With r2SCAN, we obtain for Sc5CuAg4 [P4/mmm, no. 123] an interband ε2 (0.5 eV) of 75, an interband ε2 (0.75 eV) of 21, an interband ε2 (1 eV) of 8.6, an interband ε2 (1.25 eV) of 7.6, an interband ε2 (1.5 eV) of 7.2 and an interband ε2 (2 eV) of 6.1. Calculations on Zr3Tc [Immm, no. 71] with r2SCAN yield an interband ε2 (0.5 eV) of 54, an interband ε2 (0.75 eV) of 42, an interband ε2 (1 eV) of 33, an interband ε2 (1.25 eV) of 29, an interband ε2 (1.5 eV) of 24 and an interband ε2 (2 eV) of 23. Calculations on ScPd12Sn3 [P4/mmm, no. 123] with r2SCAN yield an interband ε2 (0.5 eV) of 48, an interband ε2 (0.75 eV) of 48, an interband ε2 (1 eV) of 45, an interband ε2 (1.25 eV) of 43, an interband ε2 (1.5 eV) of 40 and an interband ε2 (2 eV) of 31. Calculations on BaLa4Se5 [C2/m] with r²SCAN+rVV10 yield an interband ε2 (3 eV) of 1.1 and an interband ε2 (5 eV) of 7.8. With r2SCAN, we obtain for Y2PtZn16 [R3m, no. 160] an interband ε2 (0.5 eV) of 140, an interband ε2 (0.75 eV) of 69, an interband ε2 (1 eV) of 45, an interband ε2 (1.25 eV) of 32, an interband ε2 (1.5 eV) of 26 and an interband ε2 (2 eV) of 18. Calculations on Nb12MoAl3 [Pmmm] with r2SCAN yield an interband ε2 (3 eV) of 17 and an interband ε2 (5 eV) of 12. With r2SCAN, we obtain for Ti4PdAu [P4/mmm, no. 123] an interband ε2 (3 eV) of 12 and an interband ε2 (5 eV) of 8.9. With r2SCAN, we obtain for BaAgAu4Sn2 [R-3m, no. 166] an interband ε2 (0.5 eV) of 35, an interband ε2 (0.75 eV) of 49, an interband ε2 (1 eV) of 59, an interband ε2 (1.25 eV) of 38, an interband ε2 (1.5 eV) of 25 and an interband ε2 (2 eV) of 18. With r2SCAN, we obtain for Y2Ni4Ge3Si [P-4m2] an interband ε2 (0.5 eV) of 51, an interband ε2 (0.75 eV) of 36, an interband ε2 (1 eV) of 25, an interband ε2 (1.25 eV) of 19, an interband ε2 (1.5 eV) of 16 and an interband ε2 (2 eV) of 12. Calculations on Ag8Ga2Al [C2/m] with r2SCAN yield an interband ε2 (3 eV) of 7.5 and an interband ε2 (5 eV) of 3.7. With r2SCAN, we obtain for ZrMnAu4 [P4/mmm] an interband ε2 (3 eV) of 12 and an interband ε2 (5 eV) of 11. With r2SCAN, we obtain for Sc2AlSi [Amm2, no. 38] an interband ε2 (0.5 eV) of 48, an interband ε2 (0.75 eV) of 29, an interband ε2 (1 eV) of 16, an interband ε2 (1.25 eV) of 14, an interband ε2 (1.5 eV) of 14 and an interband ε2 (2 eV) of 15. Calculations on Nb3InC [Cmcm, no. 63] with r2SCAN yield an interband ε2 (0.5 eV) of 50, an interband ε2 (0.75 eV) of 44, an interband ε2 (1 eV) of 36, an interband ε2 (1.25 eV) of 29, an interband ε2 (1.5 eV) of 25 and an interband ε2 (2 eV) of 20. With r2SCAN, we obtain for CaYPd8B2 [P6/mmm, no. 191] an interband ε2 (3 eV) of 11 and an interband ε2 (5 eV) of 5.5. Calculations on Nb3ZnC [Cmcm, no. 63] with r2SCAN yield an interband ε2 (3 eV) of 15 and an interband ε2 (5 eV) of 9.5. With r2SCAN, we obtain for LaHf4N6 [Cmcm, no. 63] an interband ε2 (3 eV) of 1.3 and an interband ε2 (5 eV) of 7.9.